Computed values

When Ni3Bi2S2 (R-3m) is calculated with r2SCAN+rVV10, the magnetic moment is 0.00 μB/formula unit. We ran PBE on LaAsTe (Pnma) and found that its total magnetic moment is 0.00 μB/formula unit. We ran PBEsol on Fe2CoNi2 (R-3m) (remark: another spin order may be lower) and found that its net moment is 7.84 μB/formula unit. We ran r²SCAN on ScIrSbTe5 (P21/m) and found that its net magnetic moment is 0.00 μB/formula unit. When Os2ZnGa2 (I4/mmm) is calculated with r²SCAN (remark: the magnetic order is undecided), the magnetic moment per formula unit is 0.17 μB. We ran r²SCAN on Y3HfGa12 (P4/mmm) and found that its magnetic moment is 0.00 μB/formula unit. We ran r²SCAN on Mg7In8MoF40 (P-1) (remark: the magnetic order is undecided) and found that its magnetic moment is 2.96 μB per formula unit. When LiLu2NbO6 (R3) is calculated with HSE06, the total magnetic moment is 0.00 μB per formula unit. When MnSc2S4 (Fd-3m) is calculated with PBE, the total spin moment per formula unit is 0.00 μB. We ran BLYP on spinel MnCr2S4 (Fd-3m) and found that its magnetic moment per formula unit is 1.00 μB. When PtInGe (F-43m) is calculated with r2SCAN+rVV10, the net moment per formula unit is 0.00 μB. We ran vdW-DF on CdCuAl4O8 (F-43m) (remark: another spin order may be lower) and found that its total spin moment is 1.00 μB/formula unit. We ran PBE on PbFe2ZrO6 (R3) and found that its net magnetic moment is 0.00 μB/formula unit. We ran PBEsol on NaDyO2 (R-3m) (remark: other calculations of this phase find no net moment) and found that its total spin moment is 5.0 μB per formula unit. When PbNi7C32O32 (P1) is calculated with r2SCAN+rVV10, the total magnetic moment is 0.00 μB/formula unit. When MnCo5Pt2 (I4/mmm) is calculated with PBEsol (remark: another spin order may be lower), the magnetic moment is 11.59 μB per formula unit. We ran r²SCAN on PdSi2 (Fm-3m) and found that its total magnetic moment is 0.00 μB per formula unit. We ran r2SCAN+rVV10 on LaBi3O9 (P-31m) and found that its total spin moment is 0.00 μB per formula unit. When TlNb3O8 (Cmm2) is calculated with r²SCAN, the magnetic moment per formula unit is 0.00 μB. We ran r2SCAN+rVV10 on Ca2ThI6 (C2/m) and found that its net moment per formula unit is 0.00 μB. When PtCu2Be8Zn (P-4m2) is calculated with r²SCAN, the magnetic moment per formula unit is 0.00 μB. When lead zirconate (P21/c) is calculated with r²SCAN, the total magnetic moment per formula unit is 0.00 μB. We ran r2SCAN+rVV10 on tantalum oxide dichloride (C2/m) and found that its net magnetic moment is 0.00 μB per formula unit. When Au2Ge (Cmmm) is calculated with r²SCAN, the net moment m per formula unit is 0.00 μ_B.